First-principles data

Q: What does r²SCAN+rVV10 give for rhombohedral Y8NTe3S3 [R-3m]?
A: The electrons per atom (filled shells, Te 5p) is 4.5, the band centre from the Fermi level (filled shells, Te 5p) is -4.10 eV, the electrons per atom (filled shells, S 3p) is 4.5 and the band centre from the Fermi level (filled shells, S 3p) is -5.51 eV.

Q: What does DFT-r2SCAN give for trigonal SnLi2N2 [P-3m1]?
A: The electrons per atom (filled shells, Sn 5s) is 1.0, the band centre from the valence band top (filled shells, Sn 5s) is -7.41 eV, the electrons per atom (filled shells, Sn 5p) is 1.2, the band centre from the valence band top (filled shells, Sn 5p) is -3.25 eV, the electrons per atom (filled shells, N 2p) is 4.5 and the band centre from the valence band top (filled shells, N 2p) is -1.97 eV.

Q: What does DFT-r2SCAN give for tetragonal In3ZrSc2 [P4/mmm]?
A: The electrons per atom (filled shells, In 5p) is 2.4 and the band centre from the Fermi level (filled shells, In 5p) is -2.62 eV.

Q: What does r²SCAN+rVV10 give for rhombohedral CrAuTe2 [R-3m]?
A: The electrons per atom (filled shells, Te 5p) is 4.5 and the band centre from the valence band top (filled shells, Te 5p) is -3.53 eV.

Task: estimate the r²SCAN+rVV10 result for hexagonal NbRb3Br8 [P63mc].
Answer: electrons per atom (filled shells, Rb 4p) 6.0, band centre from the valence band top (filled shells, Rb 4p) -9.86 eV, electrons per atom (filled shells, Nb 4d) 3.6, electrons per atom (filled shells, Br 4p) 5.4 and band centre from the valence band top (filled shells, Br 4p) -2.13 eV

Q: What does DFT-r2SCAN give for trigonal MnAgTeO6 [P-31c]?
A: The electrons per atom (filled shells, Ag 4d) is 9.4, the band centre from the Fermi level (filled shells, Ag 4d) is -2.68 eV, the electrons per atom (filled shells, Mn 3d) is 4.8, the band centre from the Fermi level (filled shells, Mn 3d) is -3.65 eV, the electrons per atom (filled shells, Te 5s) is 0.7 and the band centre from the Fermi level (filled shells, Te 5s) is -10.16 eV.

Q: What does DFT-r2SCAN give for cubic CuPtPdGe [F-43m]?
A: The electrons per atom (filled shells, Ge 4s) is 1.4, the band centre from the Fermi level (filled shells, Ge 4s) is -9.84 eV, the electrons per atom (filled shells, Ge 4p) is 2.9 and the band centre from the Fermi level (filled shells, Ge 4p) is -4.87 eV.

Q: What does r²SCAN+rVV10 give for orthorhombic C10H8N6Se2Zn [Cmce]?
A: The electrons per atom (filled shells, H 1s) is 0.6, the band centre from the valence band top (filled shells, H 1s) is -6.34 eV, the electrons per atom (filled shells, Se 4p) is 4.3 and the band centre from the valence band top (filled shells, Se 4p) is -1.24 eV.

Q: What does r²SCAN+rVV10 give for monoclinic Cd3Tl2Cl8 [C2/m]?
A: The electrons per atom (filled shells, Tl 6s) is 2.0, the band centre from the valence band top (filled shells, Tl 6s) is -2.77 eV, the electrons per atom (filled shells, Tl 6p) is 0.7, the electrons per atom (filled shells, Cd 4d) is 10, the band centre from the valence band top (filled shells, Cd 4d) is -6.96 eV and the electrons per atom (filled shells, Cl 3p) is 5.6.

Q: What does DFT-r2SCAN give for orthorhombic Zr2Mg3Sc2 [Cmmm]?
A: The electrons per atom (filled shells, Sc 3d) is 2.0, the band centre from the Fermi level (filled shells, Sc 3d) is -0.94 eV, the electrons per atom (filled shells, Zr 4d) is 3.1 and the band centre from the Fermi level (filled shells, Zr 4d) is -1.05 eV.

Task: estimate the r²SCAN+U+rVV10 result for triclinic Sn2MnRbI8 [P-1].
Answer: electrons per atom (filled shells, Sn 5p) 1.7, electrons per atom (filled shells, I 5p) 5.3 and band centre from the valence band top (filled shells, I 5p) -1.91 eV

Task: estimate the DFT-r2SCAN result for trigonal Ga2Ir2Si [P-3m1].
Answer: electrons per atom (filled shells, Ir 5d) 8.1, band centre from the Fermi level (filled shells, Ir 5d) -3.38 eV, electrons per atom (filled shells, Ga 4s) 1.0, band centre from the Fermi level (filled shells, Ga 4s) -7.59 eV, electrons per atom (filled shells, Ga 4p) 2.1 and band centre from the Fermi level (filled shells, Ga 4p) -4.36 eV

Task: estimate the r²SCAN+rVV10 result for Tl2Pb2Se3 [C2/m].
Answer: electrons per atom (filled shells, Tl 6s) 1.8, band centre from the valence band top (filled shells, Tl 6s) -5.06 eV, electrons per atom (filled shells, Tl 6p) 1.2, electrons per atom (filled shells, Pb 6s) 1.9, band centre from the valence band top (filled shells, Pb 6s) -7.68 eV and electrons per atom (filled shells, Pb 6p) 1.7

Task: estimate the r²SCAN+rVV10 result for monoclinic HfSrTe3 [C2/m].
Answer: electrons per atom (filled shells, Hf 5d) 2.7, electrons per atom (filled shells, Te 5s) 1.8, band centre from the valence band top (filled shells, Te 5s) -10.55 eV, electrons per atom (filled shells, Te 5p) 4.8 and band centre from the valence band top (filled shells, Te 5p) -2.09 eV

Q: What does DFT-r2SCAN give for ZrRhAu [P63/mmc]?
A: The electrons per atom (filled shells, Zr 4d) is 2.9, the band centre from the Fermi level (filled shells, Zr 4d) is -2.84 eV, the electrons per atom (filled shells, Rh 4d) is 8.4, the band centre from the Fermi level (filled shells, Rh 4d) is -2.55 eV, the electrons per atom (filled shells, Au 5d) is 9.6 and the band centre from the Fermi level (filled shells, Au 5d) is -5.16 eV.

Task: estimate the DFT-r2SCAN result for CaCu5-type LaCo5 [P6/mmm].
Answer: electrons per atom (filled shells, La 5d) 2.6, band centre from the Fermi level (filled shells, La 5d) -2.96 eV, electrons per atom (filled shells, La 4f) 0.2, band centre from the Fermi level (filled shells, La 4f) -2.11 eV, electrons per atom (filled shells, Co 3d) 7.7 and band centre from the Fermi level (filled shells, Co 3d) -2.77 eV